Within r²SCAN+rVV10, a random alloy of Sb1.25Rh0.75Se3 (P1) (remark: The cell didn't keep the structure that is given, since its atoms moved up to 1.3 Å from their sites, so its values are those of a distorted form) is found to have a cell volume per atom of 24.2 Å3/atom. Within r²SCAN+rVV10, CoCd₃In₈Sn₄As₁₆ (I-4m2) is found to have a highest magnetic moment on any atom of 2.18 Bohr magnetons, a Js of 0.00 T and a lowest energy among non-FM spin configurations, referenced to FM of -36 meV per magnetic atom. Si₅GeSn₄ (I-4m2) (pressure: 8 GPa) was studied in DFT (r2SCAN), where its cell volume per atom equals 23.6 Å3/atom. Within DFT (PBEsol), ZrRu₆Si₅ (Cmmm) is found to have a bulk modulus of 260 GPa. Fe₃Pt₁₂Cu (P4/mmm) was studied in SevenNet-0 (machine-learned potential) (remark: not the ground state), where its lowest zone-centre optic mode frequency (negative when imaginary) equals 39.65 cm⁻¹. SrBeSbH (P3m1) (+3% uniaxial deformation along [0001], cell otherwise fixed) was studied in DFT (LDA), where its lowest zone-centre optic mode frequency (negative when imaginary) equals 122.2 cm⁻¹. Ca₂SnSe₂S₂ (Pbam) was studied in HISS, where its electron band mass equals 0.32 m₀. Within r²SCAN+rVV10 with HSE06 band edges, MoSeS on WSSe is found to have a conduction band step from WSSe to MoSeS of -1.00 eV. Within DFT (r2SCAN), Mg4CrPd15 (P4/mmm) is found to have a magnetization M of 0.00 Bohr magnetons per atom. TaNb₂VN₄ (Pmm2) (pressure: 9 GPa) was studied in PET-MAD-S 1.6 (machine-learned potential), where its cell volume per atom equals 10.0 Å3/atom. Bi₂Ge₃Se₆ (R3m) (300 K) was studied in r²SCAN+rVV10, where its median MFP of heat-carrying phonons equals 6.8 nm, its median vg (heat carriers) equals 1.3 km/s and its median τ of heat-carrying phonons equals 5.8 ps. Within r²SCAN+U, Co3(AsO4)2 (P21/c) is found to have an effective mass of holes at 8° to the a-axis of 3.2 m₀, a hole eff. mass (8° from ab-plane normal) of 6.3 m₀ and a mh* along b of 20 m₀.